Simulation summary

Formula; Space group; Functional; Result
Bi2 S2 Te1; R3m, rhombohedral; HSE06+D3; "unit cell volume (hexagonal axes, Z = 3) 404.1 Å³; volume per atom 26.94 Å³"
CdPbAs2; I-42d; PET-MAD-S 1.6 (machine-learned potential); "unit cell volume 478.1 Å³; number of atoms in the cell 16"
Li7TaO6; R3; DFT (r2SCAN); volume of the unit cell (hexagonal axes, 42 atoms) 383.5 Å³
Nb; Im-3m; GFN1-xTB (tight binding); cell volume V (2 atoms) 38.22 Å³
RuPdAl2; P4/mmm; DFT (r2SCAN); unit cell volume (4 atoms) 54.64 Å³
monazite neodymium orthophosphate; -; r²SCAN+rVV10; "cell volume 291.1 Å³; number of atoms in the cell 24; volume per atom 12.13 Å³"
Ba1 Hf1 P2; R-3m, rhombohedral; hybrid DFT (HSE06); cell volume (hexagonal axes, 12 atoms) 293.7 Å³
Ca1 Hf2 O6 Sr1; P4/mmm, tetragonal; DFT (PBEsol); "volume of the unit cell 135.7 Å³; number of atoms in the cell 10"
rock-salt zinc(II) oxide; -; PBE0; "unit cell volume (Z = 4) 78.00 Å³; volume per atom 9.750 Å³"
Au1 Ge2 Sb1 Te5; P3m1, trigonal; rev-vdW-DF2; unit cell volume (9 atoms) 248.0 Å³
Al2 Ga3 P3 Sb2; Imm2, orthorhombic; DFT (r2SCAN); "unit cell volume 471.8 Å³; number of atoms in the cell 20; volume per atom 23.59 Å³"
Cd4 Hg1 Se6 Zn1; P3m1, trigonal; DFT-LDA; "volume of the unit cell (Z = 1) 320.9 Å³; volume per atom 26.74 Å³"